{"formula": "KYW2O8", "sg": "C2/c", "case": "holes", "xc": "r2SCAN with spin–orbit coupling", "remark": "The holes are so heavy that they may hop rather than move in bands, which the calculation assumes", "Seebeck coefficient α for a doping density of 1e+18/cm³ at room temperature [μV/K]": 748, "Seebeck coefficient α for a doping density of 1e+19/cm³ at room temperature [μV/K]": 550, "Seebeck coefficient α for a doping density of 1e+20/cm³ at room temperature [μV/K]": 351, "Seebeck coefficient α for a doping density of 1e+21/cm³ at room temperature [μV/K]": 154}
{"formula": "CuSbAs2", "sg": "I-42d", "case": "holes", "xc": "r2SCAN with spin–orbit coupling", "remark": "The undoped crystal's own electrons and holes change the coefficient by 10 μV/K or more up to 10²⁰ per cm³ at 300 K, up to 10²⁰ at 600 K and up to 10²¹ at 900 K, and the second set's often at heavier doping and lower temperature too. Those values hang on the overlap, and on giving electrons and holes the same relaxation time. r2SCAN can close a real gap. HSE06 gives these bands no gap", "Seebeck coefficient α for a doping density of 1e+18/cm³ at room temperature [μV/K]": 2, "Seebeck coefficient α for a doping density of 1e+19/cm³ at room temperature [μV/K]": 4, "Seebeck coefficient α for a doping density of 1e+20/cm³ at room temperature [μV/K]": 15, "Seebeck coefficient α for a doping density of 1e+21/cm³ at room temperature [μV/K]": 29}
{"formula": "AlInBaF6", "sg": "P3m1", "case": "p-type carriers", "xc": "HSE06 with spin–orbit coupling", "Seebeck coefficient α for a doping density of 1e+18/cm³ at room temperature [μV/K]": 680, "Seebeck coefficient α for a doping density of 1e+19/cm³ at room temperature [μV/K]": 483, "Seebeck coefficient α for a doping density of 1e+20/cm³ at room temperature [μV/K]": 289, "Seebeck coefficient α for a doping density of 1e+21/cm³ at room temperature [μV/K]": 127}
{"formula": "h-yttrium indium oxide", "case": "p-type carriers", "xc": "r2SCAN with spin–orbit coupling", "Seebeck coefficient α for a doping density of 1e+18/cm³ at room temperature [μV/K]": 742, "Seebeck coefficient α for a doping density of 1e+19/cm³ at room temperature [μV/K]": 544, "Seebeck coefficient α for a doping density of 1e+20/cm³ at room temperature [μV/K]": 348, "Seebeck coefficient α for a doping density of 1e+21/cm³ at room temperature [μV/K]": 164}
{"formula": "ZnSeO4", "sg": "Cmcm", "case": "electrons", "xc": "HSE06 with spin–orbit coupling", "Seebeck coefficient α for a doping density of 1e+18/cm³ at room temperature [μV/K]": -373, "Seebeck coefficient α for a doping density of 1e+19/cm³ at room temperature [μV/K]": -185, "Seebeck coefficient α for a doping density of 1e+20/cm³ at room temperature [μV/K]": -55}
{"formula": "Cu2Y2O2TeSe", "sg": "P4mm", "case": "electron carriers", "xc": "r2SCAN with spin–orbit coupling", "Seebeck coefficient α for a doping density of 1e+18/cm³ at room temperature [μV/K]": -364, "Seebeck coefficient α for a doping density of 1e+19/cm³ at room temperature [μV/K]": -178, "Seebeck coefficient α for a doping density of 1e+20/cm³ at room temperature [μV/K]": -62, "Seebeck coefficient α for a doping density of 1e+21/cm³ at room temperature [μV/K]": -69}
{"formula": "L12 Pt3Zr", "case": "p-type carriers", "xc": "HSE06 with spin–orbit coupling", "Seebeck coefficient α for a doping density of 1e+18/cm³ at room temperature [μV/K]": -7, "Seebeck coefficient α for a doping density of 1e+19/cm³ at room temperature [μV/K]": -6, "Seebeck coefficient α for a doping density of 1e+20/cm³ at room temperature [μV/K]": 5, "Seebeck coefficient α for a doping density of 1e+21/cm³ at room temperature [μV/K]": 3}
{"formula": "Bi2Se3 (bismuth selenide)", "sg": "C2/m", "case": "p-type carriers", "xc": "r2SCAN with spin–orbit coupling", "remark": "The undoped crystal's own electrons and holes change the coefficient by 10 μV/K or more up to 10¹⁹ per cm³ at 600 K and up to 10²⁰ at 900 K, and the second set's often at heavier doping and lower temperature too. Those values, of which some even have their sign reversed, hang on the gap, and on giving electrons and holes the same relaxation time. r2SCAN usually makes a gap too narrow. HSE06 gives these bands a gap of 0.57 eV", "Seebeck coefficient α for a doping density of 1e+18/cm³ at room temperature [μV/K]": 563, "Seebeck coefficient α for a doping density of 1e+19/cm³ at room temperature [μV/K]": 368, "Seebeck coefficient α for a doping density of 1e+20/cm³ at room temperature [μV/K]": 190, "Seebeck coefficient α for a doping density of 1e+21/cm³ at room temperature [μV/K]": 61}
{"formula": "ULMOF-2 (dilithium biphenyldicarboxylate)", "case": "p-type carriers", "xc": "r2SCAN with spin–orbit coupling", "remark": "The holes are so heavy that they may hop rather than move in bands, which the calculation assumes", "Seebeck coefficient α for a doping density of 1e+18/cm³ at room temperature [μV/K]": 703, "Seebeck coefficient α for a doping density of 1e+19/cm³ at room temperature [μV/K]": 504, "Seebeck coefficient α for a doping density of 1e+20/cm³ at room temperature [μV/K]": 307, "Seebeck coefficient α for a doping density of 1e+21/cm³ at room temperature [μV/K]": 115}
{"formula": "Bi2Te2O7", "sg": "C2/m", "case": "electrons", "xc": "r2SCAN with spin–orbit coupling", "Seebeck coefficient α for a doping density of 1e+18/cm³ at room temperature [μV/K]": -564, "Seebeck coefficient α for a doping density of 1e+19/cm³ at room temperature [μV/K]": -370, "Seebeck coefficient α for a doping density of 1e+20/cm³ at room temperature [μV/K]": -209, "Seebeck coefficient α for a doping density of 1e+21/cm³ at room temperature [μV/K]": -93}
{"formula": "RbBrO3", "sg": "R3m", "case": "electrons", "xc": "r2SCAN with spin–orbit coupling", "Seebeck coefficient α for a doping density of 1e+18/cm³ at room temperature [μV/K]": -473, "Seebeck coefficient α for a doping density of 1e+19/cm³ at room temperature [μV/K]": -279, "Seebeck coefficient α for a doping density of 1e+20/cm³ at room temperature [μV/K]": -118, "Seebeck coefficient α for a doping density of 1e+21/cm³ at room temperature [μV/K]": -49}
{"formula": "ZnMg3S4", "sg": "P-43m", "case": "p-type carriers", "xc": "HSE06 with spin–orbit coupling", "Seebeck coefficient α for a doping density of 1e+18/cm³ at room temperature [μV/K]": 652, "Seebeck coefficient α for a doping density of 1e+19/cm³ at room temperature [μV/K]": 455, "Seebeck coefficient α for a doping density of 1e+20/cm³ at room temperature [μV/K]": 266, "Seebeck coefficient α for a doping density of 1e+21/cm³ at room temperature [μV/K]": 112}
{"formula": "GeAs2 (germanium diarsenide)", "sg": "Pbam", "case": "electron carriers", "xc": "r2SCAN with spin–orbit coupling", "remark": "The undoped crystal's own electrons and holes change the coefficient by 10 μV/K or more up to 10¹⁸ per cm³ at 900 K, and the second set's often at heavier doping and lower temperature too. Those values hang on the gap, and on giving electrons and holes the same relaxation time. r2SCAN usually makes a gap too narrow. HSE06 gives these bands a gap of 1.24 eV", "Seebeck coefficient α for a doping density of 1e+18/cm³ at room temperature [μV/K]": -378, "Seebeck coefficient α for a doping density of 1e+19/cm³ at room temperature [μV/K]": -204, "Seebeck coefficient α for a doping density of 1e+20/cm³ at room temperature [μV/K]": -109, "Seebeck coefficient α for a doping density of 1e+21/cm³ at room temperature [μV/K]": -43}
{"formula": "Ba3YB3O9", "sg": "R-3", "case": "p-type carriers", "xc": "r2SCAN with spin–orbit coupling", "remark": "The holes are so heavy that they may hop rather than move in bands, which the calculation assumes", "Seebeck coefficient α for a doping density of 1e+18/cm³ at room temperature [μV/K]": 766, "Seebeck coefficient α for a doping density of 1e+19/cm³ at room temperature [μV/K]": 568, "Seebeck coefficient α for a doping density of 1e+20/cm³ at room temperature [μV/K]": 370, "Seebeck coefficient α for a doping density of 1e+21/cm³ at room temperature [μV/K]": 169}
{"formula": "SnAg2TeSe2", "sg": "Cmc21", "case": "p-type carriers", "xc": "r2SCAN with spin–orbit coupling", "remark": "The undoped crystal's own electrons and holes change the coefficient by 10 μV/K or more up to 10¹⁸ per cm³ at 300 K, up to 10¹⁹ at 600 K and up to 10²⁰ at 900 K, and the second set's often at heavier doping and lower temperature too. Those values, of which some even have their sign reversed, hang on the gap, and on giving electrons and holes the same relaxation time. r2SCAN usually makes a gap too narrow. HSE06 gives these bands a gap of 0.63 eV", "Seebeck coefficient α for a doping density of 1e+18/cm³ at room temperature [μV/K]": 407, "Seebeck coefficient α for a doping density of 1e+19/cm³ at room temperature [μV/K]": 272, "Seebeck coefficient α for a doping density of 1e+20/cm³ at room temperature [μV/K]": 129, "Seebeck coefficient α for a doping density of 1e+21/cm³ at room temperature [μV/K]": 53}
{"formula": "MgBaSiS4", "sg": "P21/m", "case": "electron carriers", "xc": "r2SCAN with spin–orbit coupling", "Seebeck coefficient α for a doping density of 1e+18/cm³ at room temperature [μV/K]": -636, "Seebeck coefficient α for a doping density of 1e+19/cm³ at room temperature [μV/K]": -438, "Seebeck coefficient α for a doping density of 1e+20/cm³ at room temperature [μV/K]": -247, "Seebeck coefficient α for a doping density of 1e+21/cm³ at room temperature [μV/K]": -90}